Calculated properties

Ga9Ir2 (space group P2_1/c, #14) by r²SCAN → elastic shear modulus 63.5 GPa, Young's modulus 159 GPa, Poisson ratio 0.25, density 9.30 g/cm^3, bulk modulus B 105 GPa, universal anisotropy index A^U 0.59
WNiMg2O6 (space group R3, #146) by r2SCAN+U → formation energy from the elements -2.4 eV atom⁻¹